Computed values

Ga2HfPd9 (P4/mmm) was studied in DFT (r2SCAN), where its Hf 5d orbital occupancy per atom equals 2.7, its hafnium 5d band centre (filled states only, Fermi level at zero) equals -3.10 eV, its Pd 4d orbital occupancy per atom equals 9.3, its palladium 4d band centre (filled states only, Fermi level at zero) equals -2.79 eV, its Ga 4s orbital occupancy per atom equals 1.3 and its gallium 4s band centre (filled states only, Fermi level at zero) equals -6.17 eV.
Within DFT (r2SCAN), CaPtZn (P-62m) is found to have a mean Bader charge on calcium atoms of 1.37 e, a mean Bader charge on platinum atoms of -1.54 e and a mean Bader charge on zinc atoms of 0.17 e.
Holes in scandium orthovanadate (Cmcm) was studied in HSE06+SOC, where its absolute Seebeck coefficient S(T = 300 K) at doping level N = 1e+18 cm⁻³ equals 721 μV K⁻¹, its absolute Seebeck coefficient S(T = 300 K) at doping level N = 1e+19 cm⁻³ equals 522 μV K⁻¹, its absolute Seebeck coefficient S(T = 300 K) at doping level N = 1e+20 cm⁻³ equals 324 μV K⁻¹ and its absolute Seebeck coefficient S(T = 300 K) at doping level N = 1e+21 cm⁻³ equals 129 μV K⁻¹.
Within r2SCAN+D3(BJ), BiBr4HgSnTl (Cm) (remark: doubtful) is found to have a mh* (harmonic average over directions) of 0.365 m_0.
Within hybrid DFT (HSE06), C18H42O2OsP2 (P-1) is found to have a calculated band gap of 3.64 eV.
CrCuO6Te (P42nm) was studied in r2SCAN+U, where its Cu magnetic moment equals -0.98 μB and its Cr magnetic moment equals 2.25 μB.
hexalithium disilicate (P-421m) was studied in hybrid DFT (HSE06), where its calculated band gap equals 6.75 eV.
Cu3TaTe2S2 (Cmm2) was studied in DFT (r2SCAN), where its r.m.s. amplitude of vibration of copper parallel to the a axis at 298 K equals 0.114 Å, its root mean square displacement (RMSD) of Cu along the crystallographic b axis at 298 K equals 0.123 Å, its rms vibrational amplitude of copper in the c direction at 298 K equals 0.119 Å, its r.m.s. amplitude of vibration of tantalum parallel to the a axis at 298 K equals 0.077 Å, its root mean square displacement (RMSD) of Ta along the crystallographic b axis at 298 K equals 0.083 Å and its rms vibrational amplitude of tantalum in the c direction at 298 K equals 0.082 Å.
BeTe (F-43m) (-0.8% biaxial strain in the (111) plane) was studied in hybrid DFT (HSE06), where its calculated min. direct gap equals 4.327 eV, its mh* (harmonic average over directions) equals 0.277 m_0, its energy relative to the unstrained structure equals 1.346 meV/atom and its mean in-plane normal stress in the tension-positive convention equals -1.222 GPa. Measurements on unstrained BeTe (F-43m) find a smallest direct gap of 4.1 eV (298 K).
Within r2SCAN+SOC, Li3SmBi2 (P-3m1) (remark: The undoped crystal's own electrons and holes change the coefficient by 10 μV/K or more up to 10²⁰ per cm³ at 300 K, up to 10²⁰ at 600 K and up to 10²⁰ at 900 K, and the second set's often at heavier doping and lower temperature too. Those values, of which some even have their sign reversed, hang on the overlap, and on giving electrons and holes the same relaxation time. r2SCAN can close a real gap. In the DFT code and without spin-orbit coupling, HSE06 gives these bands no gap) is found to have an intrinsic Seebeck coefficient along the a axis at room temperature of -22 μV K⁻¹, an intrinsic Seebeck coefficient along the a axis at 600 K of -38 μV K⁻¹, an intrinsic Seebeck coefficient along the a axis at 900 K of -44 μV K⁻¹, an intrinsic Seebeck coefficient along the c axis at room temperature of 3 μV K⁻¹, an intrinsic Seebeck coefficient along the c axis at 600 K of 12 μV K⁻¹ and an intrinsic Seebeck coefficient along the c axis at 900 K of 27 μV K⁻¹.
FeInO3 (R-3) was studied in hybrid DFT (HSE06), where its calculated band gap equals 3.48 eV.
Within r2SCAN+U, CoCu2F6 (C2/m) is found to have a calculated band gap of 1.73 eV.
Within r2SCAN+SOC, Ag3PSe4 (Pmn21) is found to have a band gap Eg including spin-orbit coupling (r2SCAN) of 0.83 eV.
Within DFT (r2SCAN), AlLuNi (P-62m) is found to have a CIELAB lightness L* of 78, a colour parameter a* of -4, a b* of -1 and a CIELAB chroma C* of 4.
BaV2O6·H2O (P212121) was studied in PBE+D3, where its enthalpy of formation equals -2.24 eV/atom.
FeRbS2 (Immm) was studied in r2SCAN+rVV10, where its cell volume per atom equals 25.9 Å³ per atom.